With EV93, we obtain for the (11$\bar{2}$0) face of ordered Hg$_{0.2}$Zn$_{0.8}$S$_{0.2}$Te$_{0.8}$ (R3m) (8.5-Å-thick slab) a CBM depth below vacuum of 3.28 eV.